When RhCuAl2 (No. 123) is calculated with DFT-r2SCAN, the density of states within about 0.2 eV of the Fermi level is 0.274 states/eV per atom and the mean Fermi velocity is 7.688 10⁵ m/s.
We ran DFT-HSE06 on K2SnSe3 (C2/m) and found that its computed least direct gap is 2.46 eV.
When TaO2I (No. 63) (temperature: 300) is calculated with Boltzmann equation in r2SCAN+rVV10, the mean lattice thermal conductivity at 300 K by the Boltzmann equation in r2SCAN is 12.59 W/(m K).
When Ba2CdZnS4 (No. 8) is calculated with at 0 K, r2SCAN+rVV10, the largest clamped Pockels coefficient r is 5.12 pm/V, the clamped n³r in the best direction is 61.8 pm/V and the largest clamped n³r over the permittivity along the field is 3.64 pm/V.
We ran r2SCAN+rVV10 on 1T-tantalum(IV) telluride (No. 164) and found that its density is 8.83 g/cm³, its energy above competing phases is 39 meV/atom, its cohesive energy is 4.84 eV/atom and its states at Fermi level is 0.59 per eV per atom. Measurements on TaTe2 (phase not stated) find a density of 9.4 g/cm³ (monoclinic).
We ran rev-vdW-DF2 on a sheet of C (R-3m) (3 layers) and found that its cleavage energy is 0.4 J/m².
We ran DFT-PBE on ScBC3 (No. 55) and found that its energy above competing phases is 95 meV/atom and its cohesive energy is 7.06 eV/atom.
We ran DFT-r2SCAN on LiAuS (Cmcm) (remark: without LO-TO splitting) and found that its highest zone-center phonon is 390 cm⁻¹.
When K2PaSbO6 (Fm-3m) is calculated with r2SCAN+rVV10, the formation energy is -2.7 eV per atom.
When sodium cyanate (No. 43) is calculated with DFT-PBE, the formation energy is -0.9 eV per atom.
When chalcopyrite silver gallium disulfide(110) surface (4.1 Å thick) is calculated with r2SCAN+D4, the surface energy is 0.5 J/m².
We ran DFT-r2SCAN on BaSrYPaO6 (No. 146) and found that its volume is 16 Å³ per atom.
When GdIr2Ga2 (No. 129) is calculated with DFT-r2SCAN, the density is 12.50 g/cm³, the energy above competing phases is 1 meV/atom, the cohesive energy is 5.58 eV/atom and the states at Fermi level is 0.43 per eV per atom.
We ran DFT-r2SCAN on Zn3V2O8 (R-3m) and found that its magnetic moment is 0.0 μB per atom.
We ran DFT-r2SCAN on K2LiTlBi2 (No. 72) and found that its formation energy is -0.5 eV per atom.
We ran r2SCAN+rVV10 on La4Zn3As8 (P-42m) and found that its density is 6.58 g/cm³, its energy above competing phases is 21 meV/atom, its cohesive energy is 4.17 eV/atom and its states at Fermi level is 0.16 per eV per atom.